Calculated properties

SnTl₂ClF₅ (space group I4mm, #107)
functional: r²SCAN+rVV10
average electron effective mass: 0.66 m_e

Ga₂BeI₄ (space group Cm, #8)
functional: r²SCAN+rVV10
average electron effective mass: 0.68 m_e

ordered Ga₀.₅Al₀.₅BAs₂ (space group Pm, #6)
functional: r2SCAN
remark: doubtful
average electron effective mass: 0.16 m_e

ScCd₂LiTe₄ (space group I4̄2m, #121)
functional: PBEsol
average electron effective mass: 0.47 m_e

Pb3ZrTi2O9 (space group P4mm)
functional: mBEEF
average electron effective mass: 1.09 m_e

LiLaOSe (space group P4/nmm, #129)
functional: r²SCAN+D3(BJ)
average electron effective mass: 0.52 m_e

C₂H₈N₄O₄S₂ (space group P1̄, #2)
functional: r²SCAN+rVV10
average electron effective mass: 1.90 m_e

Ce₃LiSiS₇ (space group P6₃, #173)
functional: r2SCAN
average electron effective mass: 29.00 m_e

VNa₂RbS₄ (space group I4̄2m, #121)
functional: r²SCAN+rVV10
average electron effective mass: 1.40 m_e

MnAgCsCl₄ (space group P2₁/m, #11)
functional: r²SCAN+U+rVV10
average electron effective mass: 0.48 m_e

HfAg₂Cs₂S₄ (space group C222, #21)
functional: r2SCAN
average electron effective mass: 0.38 m_e

C₂H₆N₄Se₂ (space group P2₁/c, #14), under 4.5 GPa pressure
functional: r²SCAN+D3(BJ)-ATM
average electron effective mass: 1.84 m_e

CsRbCa2Sb2 (space group P4mm)
functional: v2-sregTM
remark: doubtful
average electron effective mass: 0.26 m_e

ZrSeS (space group Pmn2₁, #31)
functional: r²SCAN+rVV10
average electron effective mass: 0.73 m_e

RuHgBr₂F₄ (space group C2/m, #12)
functional: r²SCAN+rVV10
average electron effective mass: 29.00 m_e

LaAuN (space group I4/mmm)
functional: r2SCAN
average electron effective mass: 0.54 m_e

C₁₈H₁₄N₂S₄ (space group P2₁/c, #14), (100) biaxial strain, ε = +1%
functional: rVV10
remark: doubtful
average electron effective mass: 3.02 m_e

V2CoRhGe2 (space group Pm)
functional: r2SCAN
average electron effective mass: 0.48 m_e

CaSr₂B₂Se₆ (space group C2/m, #12), using the Ba₂CaB₂Se₆ cell parameters
functional: GLLB-SC
average electron effective mass: 1.00 m_e

TaLuO₄ (space group Cmc2₁, #36)
functional: OFR2
average electron effective mass: 1.73 m_e

MgAgKCl₆ (space group C2, #5)
functional: r²SCAN+rVV10
average electron effective mass: 4.30 m_e

ordered Rb₀.₅Na₁.₅CuP (space group Pm, #6)
functional: r2SCAN
average electron effective mass: 0.27 m_e

V₂GaO₆ (space group P4₂nm, #102)
functional: r²SCAN+U
average electron effective mass: 5.90 m_e

Al2GeS4 (space group C2/m)
functional: r2SCAN
average electron effective mass: 0.25 m_e